PBEsol gives tetragonal LaAgGa2Al in I-4m2, tetragonal a lowest optical phonon at the zone centre (negative if imaginary) of 66.96 cm⁻¹, a resistivity from phonons at 300 K (in the basal plane) of 14.93 μΩ cm, a resistivity from phonons at 300 K (along c) of 32.02 μΩ cm, an electron-phonon coupling constant λ of 0.260 and an electrons' mean free path at 300 K of 14.32 nm.

r2SCAN predicts that monoclinic CaGaAlSe2S2 in P2_1, monoclinic has a lowest optical phonon at the zone centre (negative if imaginary) of 33.31 cm⁻¹, a mean electronic relative permittivity of 5.010 and a long-wavelength refractive index (mean over directions) of 2.238.

LDA predicts that half-Heusler LiCaP has a lowest optical phonon at the zone centre (negative if imaginary) of 282.5 cm⁻¹.

LDA+SOC gives CuIn2AsTe2 in I-4m2 a lowest optical phonon at the zone centre (negative if imaginary) of 42.41 cm⁻¹.

PET-OMat-S (machine-learned potential) gives tetragonal TiCoAgAl in I-4m2, tetragonal a lowest optical phonon at the zone centre (negative if imaginary) of 117.2 cm⁻¹.

PBEsol gives cubic ReCo2Si in Fm-3m, cubic a lowest optical phonon at the zone centre (negative if imaginary) of -105.3 cm⁻¹.

rVV10 gives trigonal Pb5SnS5Te in P3m1, trigonal (-3% (11-20) biaxial strain, out-of-plane dimension fixed) a lowest optical phonon at the zone centre (negative if imaginary) of 25.86 cm⁻¹.

PBEsol gives beta-cristobalite aluminum phosphate in F-43m, cubic a lowest optical phonon at the zone centre (negative if imaginary) of -81.44 cm⁻¹.